Q: What does PBEsol+DMFT give for Hf3CrAl2C2 [P3m1]?
A: The electronic heat capacity coefficient γ is 14.424 mJ/(mol K²).

Task: estimate the PBEsol+DMFT result for FeIn5 [I4/mcm].
Answer: electronic heat capacity coefficient γ 77.34 mJ/(mol K²)

Q: What does PBEsol+DMFT give for the (100) surface of ScFeSi [P4/nmm] (7.8 Å film)?
A: The electronic heat capacity coefficient γ is 11.634 mJ/(mol K²).

Q: What does PBEsol+DMFT give for MgTi2O4 [Cmcm]?
A: The electronic heat capacity coefficient γ is 9.121 mJ/(mol K²).

Task: estimate the PBEsol+DMFT result for V3AlN [Cmcm].
Answer: electronic heat capacity coefficient γ 12.955 mJ/(mol K²)

Task: estimate the PBEsol+DMFT result for Fe4GaAlN2 [P-6m2].
Answer: electronic heat capacity coefficient γ 27.104 mJ/(mol K²)

Q: What does PBEsol+DMFT give for RuCu8 [I4/mmm]?
A: The electronic heat capacity coefficient γ is 17.388 mJ/(mol K²).

Task: estimate the PBEsol+DMFT result for the (110) surface of LaCoPdSb2 [P4/nmm] (6.8 Å film).
Answer: electronic heat capacity coefficient γ 13.210 mJ/(mol K²)

Task: estimate the PBEsol+DMFT result for Ti3Co5Al2 [P4/mmm] (+2.4% (001) biaxial strain, out-of-plane dimension fixed).
Answer: electronic heat capacity coefficient γ 37.82 mJ/(mol K²)

Task: estimate the PBEsol+DMFT result for Pd3Te2 [Cmcm] (remark: doubtful: the k-mesh, or the interpolation on it, may be too coarse).
Answer: electronic heat capacity coefficient γ 8.270 mJ/(mol K²)

Task: estimate the PBEsol+DMFT result for TiFeN [P4/nmm].
Answer: electronic heat capacity coefficient γ 65.25 mJ/(mol K²)

Task: estimate the PBEsol+DMFT result for Ca2Fe2Ge2N [C2/m].
Answer: electronic heat capacity coefficient γ 10.255 mJ/(mol K²)

Task: estimate the PBEsol+DMFT result for Sc3CoIn2 [P4/mmm] ((110)-plane biaxial strain: +1.2%).
Answer: electronic heat capacity coefficient γ 16.104 mJ/(mol K²)

Task: estimate the PBEsol+DMFT result for LaCoP [I4_1md] ((001)-plane biaxial strain: +1.6%).
Answer: electronic heat capacity coefficient γ 12.831 mJ/(mol K²)

Task: estimate the PBEsol+DMFT result for CoPt3 [Pm-3m] (+3.6% shear deformation between [110] and [001]).
Answer: electronic heat capacity coefficient γ 88.60 mJ/(mol K²)

Task: estimate the PBEsol+DMFT result for the (001) Pd4Te surface [P-42_1c] (8.6 Å slab).
Answer: electronic heat capacity coefficient γ 9.485 mJ/(mol K²)

Q: What does PBEsol+DMFT give for V2Ni8AlGa [P-1]?
A: The electronic heat capacity coefficient γ is 26.89 mJ/(mol K²).

Q: What does PBEsol+DMFT give for IrCo6Ti5 [Cmmm]?
A: The electronic heat capacity coefficient γ is 28.68 mJ/(mol K²).

Task: estimate the PBEsol+DMFT result for MoRu3 [P6_3/mmc] (cell parameters taken from MoCo3).
Answer: electronic heat capacity coefficient γ 8.500 mJ/(mol K²)

Q: What does PBEsol+DMFT give for PdSiTe [F-43m] (cell parameters taken from PdGeTe)?
A: The electronic heat capacity coefficient γ is 0.723 mJ/(mol K²).

Task: estimate the PBEsol+DMFT result for NbCoNiAl [P4_2/mmc].
Answer: electronic heat capacity coefficient γ 15.832 mJ/(mol K²)

Task: estimate the PBEsol+DMFT result for TiPtNi2Ge2 [P4mm].
Answer: electronic heat capacity coefficient γ 20.334 mJ/(mol K²)

Q: What does PBEsol+DMFT give for TiZr2N [Immm]?
A: The electronic heat capacity coefficient γ is 7.872 mJ/(mol K²).

Task: estimate the PBEsol+DMFT result for NbCuTe2 [P2_1/m].
Answer: electronic heat capacity coefficient γ 4.028 mJ/(mol K²)